Calculated properties

With VASP (PBE+U), we obtain for Al10Ga26N36:C a defect energy level relative to the valence band maximum of 1.075 eV, a barrier to non-radiative hole capture of 0.267 eV, a log10 of the capture coefficient for holes of -7.46 cm³/s and a deep-level transient spectroscopy (DLTS) peak temperature of 498 K. With VASP (PBE+U), we obtain for GaN:Ge a defect energy level relative to the valence band maximum of 1.640 eV, a log10 of the capture coefficient for holes of -13.5 cm³/s and a coefficient of radiative electron capture of 0.164 10⁻¹³ cm³/s. With VASP (PBE), we obtain for Al19Ga11In6N36:Hg a defect energy level relative to the valence band maximum of 0.5802 eV, a barrier to non-radiative hole capture of 0.359 eV, a deep-level transient spectroscopy (DLTS) peak temperature of 341 K and a photoluminescence energy of 2.75 eV. With VASP (HSE06 on PBE+U geometries), we obtain for the Ca defect in 3e16 cm⁻³ doped Ga21In15N36 of thickness 400 nm a defect energy level relative to the valence band maximum of 0.4753 eV and a log10 dark current of -25.3 A/cm². With VASP (PBE+U), we obtain for the (Ge, Si) pair in the Al11Ga25N36 host a defect energy level relative to the valence band maximum of 1.463 eV, a deep-level transient spectroscopy (DLTS) peak temperature of 1010 K, a photoluminescence energy of 2.11 eV and a coefficient of radiative electron capture of 1.67 10⁻¹³ cm³/s. Calculations on the C impurity in 400-nm-thick Ga15In21N36 with a doping concentration of 1 × 10¹⁷ cm⁻³ with VASP (PBE+U) yield a defect energy level relative to the valence band maximum of 0.6760 eV, a V_oc of 0.974 V and a solar cell efficiency of 8.63 %. With VASP (PBE+U), we obtain for Al11Ga25N36:Sb a defect energy level relative to the valence band maximum of 1.030 eV, a deep-level transient spectroscopy (DLTS) peak temperature of 617 K, a photoluminescence energy of 2.57 eV and a coefficient of radiative electron capture of 2.64 10⁻¹³ cm³/s. With VASP (PBE+U), we obtain for Li–S in Al6Ga30N36 a defect energy level relative to the valence band maximum of 1.120 eV, a deep-level transient spectroscopy (DLTS) peak temperature of 491 K, a photoluminescence energy of 1.97 eV and a coefficient of radiative electron capture of 0.240 10⁻¹³ cm³/s. Calculations on AlN:Ca with VASP (PBE+U) yield a defect energy level relative to the valence band maximum of 1.197 eV, a barrier to non-radiative hole capture of 0.219 eV, a log10 of the capture coefficient for holes of -7.63 cm³/s and a deep-level transient spectroscopy (DLTS) peak temperature of 575 K. Calculations on Al24Ga12N36:Zn with HSE06 with charge correction, and PBE+U band edges corrected to HSE06 yield a defect energy level relative to the valence band maximum of 0.7935 eV. With VASP (HSE06 on PBE+U geometries), we obtain for barium in Al6Ga16In14N36 of thickness 30 nm a defect energy level relative to the valence band maximum of 1.136 eV, an electron capture barrier ΔE_b of 0.130 eV, a decimal logarithm of the non-radiative Shockley–Read–Hall lifetime of -8.33 s and a log10 of the IQE at an injection current density of 10 A/cm² of -0.736 %. With VASP (PBE+U), we obtain for 10-nm-thick Ga20In16N36 containing Ba–O pairs a defect energy level relative to the valence band maximum of 0.5839 eV and a log10 of the IQE at an injection current density of 10 A/cm² of 1.89 %. Calculations on the (C, Si) pair in the Al18Ga18N36 host with VASP (PBE+U) yield a defect energy level relative to the valence band maximum of 0.5826 eV, a log10 of the capture coefficient for holes of -6.95 cm³/s and a coefficient of radiative electron capture of 2.55 10⁻¹³ cm³/s. With VASP (PBE+U), we obtain for Al4Ga26In6N36:Ba a defect energy level relative to the valence band maximum of 1.038 eV, a barrier to non-radiative hole capture of 0.188 eV, a log10 of the capture coefficient for holes of -7.76 cm³/s and a coefficient of radiative electron capture of 0.0435 10⁻¹³ cm³/s. With VASP (PBE), we obtain for the Cd impurity in 700-nm-thick Ga19In17N36 with a doping concentration of 1 × 10¹⁷ cm⁻³ a defect energy level relative to the valence band maximum of 0.2373 eV, a decimal logarithm of the non-radiative Shockley–Read–Hall lifetime of -4.86 s and a solar cell efficiency of 21.1 %. Calculations on barium in Ga24In12N36 of thickness 30 nm with VASP (HSE06 on PBE+U geometries) yield a defect energy level relative to the valence band maximum of 1.067 eV, an electron capture barrier ΔE_b of 0.125 eV, a decimal logarithm of the non-radiative Shockley–Read–Hall lifetime of -8.42 s and a log10 of the IQE at an injection current density of 10 A/cm² of -0.868 %. With VASP (PBE), we obtain for the Sr impurity in 400-nm-thick Ga18In18N36 with a doping concentration of 1 × 10¹⁷ cm⁻³ a defect energy level relative to the valence band maximum of 0.4292 eV, a V_oc of 1.39 V and a solar cell efficiency of 18.3 %. With HSE06 with charge correction, and PBE+U band edges corrected to HSE06, we obtain for Ba in Al6Ga30N36 a defect energy level relative to the valence band maximum of 1.412 eV. Calculations on Ca in 700 nm of Ga17In19N36, doped to 1e18 cm⁻³ with HSE06 with charge correction, band edges from PBE+U corrected to HSE06 yield a defect energy level relative to the valence band maximum of 0.5189 eV. With VASP (PBE+U), we obtain for barium in Al9Ga8In19N36 of thickness 30 nm a defect energy level relative to the valence band maximum of 1.151 eV, an electron capture barrier ΔE_b of 0.0611 eV and a decimal logarithm of the non-radiative Shockley–Read–Hall lifetime of -9.27 s. With HSE06 with charge correction, and PBE+U band edges corrected to HSE06, we obtain for C in Al13Ga23N36 a defect energy level relative to the valence band maximum of 1.235 eV. With VASP (HSE06 on PBE+U geometries), we obtain for Al8Ga28N36:Mg a defect energy level relative to the valence band maximum of 0.3839 eV, a barrier to non-radiative hole capture of 0.000548 eV, a log10 of the capture coefficient for holes of -4.71 cm³/s and a deep-level transient spectroscopy (DLTS) peak temperature of 156 K. Calculations on Ga30In6N36:Sr with HSE06 with charge correction, and PBE+U band edges corrected to HSE06 yield a defect energy level relative to the valence band maximum of 0.9406 eV. With VASP (PBE+U), we obtain for Al22Ga14N36:Be a defect energy level relative to the valence band maximum of 0.9491 eV, a barrier to non-radiative hole capture of 0.00734 eV, a log10 of the capture coefficient for holes of -4.82 cm³/s and a coefficient of radiative electron capture of 0.162 10⁻¹³ cm³/s.